DFT results

1. InCuPt2 (I4/mmm): DFT-PBEsol (remark: without LO-TO splitting) top zone-centre optical mode 200 cm-1
2. ordered Mg0.6Zn0.4 (Immm): DFT-r2SCAN CIELAB lightness L* 93, CIELAB a* -1, colour coordinate b* -1, C* value in CIELAB color space 1
3. monoclinic zirconia, F substitutional on O complexed with a N substitutional on O (F_O–N_O): PBE0 (remark: F_O–N_O(+5) may not be converged) binding energy Eb (energy released on pairing) for F_O^+ + N_O^4+ -> (F_O-N_O)^5+ -0.54 eV
4. GaMnBi2O6 (P1): r2SCAN+U magnetic moment 0.40 μB/atom
5. ordered Mg0.25Cd0.75Te (Amm2): HSE06 + spin-orbit coupling intrinsic σ/τ at 900 K 0.00016 ×10¹⁸ per Ω m s
6. GaEu3O6 (Cmc21): DFT-r2SCAN formation enthalpy -2.91 eV atom⁻¹
7. o-zirconium(IV) nitride, N interstitial (N_i), reservoirs: phases into which the host would decompose: r2SCAN with HSE06 band edges (remark: further charges may be stable) energy of formation for net charge -3 with the electron chemical potential at the VBM 8.28 eV
8. V2Zn4O9 (P21), self-trapped hole (STH): DFT-r2SCAN E_trap 0.64 eV, level energy relative to the VBM (E − E_VBM) 1.66 eV, distortion energy E_dist 1.02 eV
9. GaCu2Ba3 (P-3m1): DFT-r2SCAN volume per atom 37.6 A^3/atom
10. PtSiSb (P21/c), 300 K: DFT-r2SCAN frequency at 50% cumulative lattice thermal conductivity for 100 nm grains 75 cm-1, frequency at 90% cumulative lattice thermal conductivity for 100 nm grains 123 cm-1
11. HfGeO4 (hafnium germanate) (I41/a), uniaxial strain ε = -1.2% along [100]: DFT-r2SCAN lowest q = 0 optical phonon frequency ν_opt (minus sign if imaginary) 142.9 cm-1, ⟨ε∞⟩ 4.330, polarization-averaged long-wavelength refractive index 2.081
12. Pnma NiSi(011) on C2/m HgCdO2(100): r2SCAN+rVV10 shortest film–substrate distance 1.62 Å, interfacial dipole 0.0411 eV
13. LiPd(0001) (P-6m2)/GaPO4(0001) (P3121) interface, lattice match 2: r2SCAN+rVV10 shortest film–substrate distance 1.83 Å, interfacial dipole -0.657 eV
14. GaLiSSe (I212121), (010) in-plane biaxial strain of -3%, no out-of-plane cell relaxation: DFT-PBEsol lowest q = 0 optical phonon frequency ν_opt (minus sign if imaginary) 79.24 cm-1
15. SnPdS4 (P2/m): r2SCAN+rVV10 monolayer E_vac − E_VBM 6.57 eV, electron affinity (EA) of a single layer 5.56 eV, layer height h from lowest to highest nucleus 2.82 Å, interlayer d-spacing of the bulk 5.53 Å, nearest atom-pair distance across the interlayer gap 3.42 Å
16. NbO2 (niobium dioxide) (P-6m2): PBEsol+DMFT largest paramagnetic-state d-shell local moment at long times 0.313 μB, largest unscreened (instantaneous) d-shell local moment 1.493 μB, quasiparticle mass enhancement factor m*/mb 1.291